Calculated properties

We ran r²SCAN, from the elastic constants on SmN (space group Fm-3m) and found that its polycrystalline longitudinal sound velocity is 6.05 km s⁻¹, its S-wave velocity VS of the polycrystalline aggregate is 3.67 km s⁻¹ and its ΘD (elastic) is 477 K.

When CdGa4Sb4S (space group R3m) is calculated with r²SCAN+rVV10, from the elastic constants, the polycrystalline longitudinal sound velocity is 4.24 km s⁻¹, the S-wave velocity VS of the polycrystalline aggregate is 2.39 km s⁻¹ and the ΘD (elastic) is 259 K.